{"formula": "ordered Ba0.5Ca0.5N2", "sg": "No. 5", "xc": "DFT-PBEsol", "volume per atom [A^3/atom]": 15.0}
{"formula": "CdZn2S2Se", "sg": "No. 21", "case": "+0.5% biaxial strain parallel to (001)", "xc": "DFT (r2SCAN)", "volume per atom [A^3/atom]": 20.3}
{"formula": "TaPt6Sn", "sg": "No. 123", "xc": "SCAN+rVV10", "volume per atom [A^3/atom]": 15.5}
{"formula": "TlGaSeTe", "sg": "R3m", "xc": "HSE06+D3(BJ)", "volume per atom [A^3/atom]": 28.8}